Calculated properties

Formula, Space group, Functional, Result
ZrTa, #65, EAM (force field), unit cell volume (Z = 2) 81.02 Å³
Sc2InAlN4, #156, HSE06, unit cell volume 108.6 Å³; number of atoms in the cell 8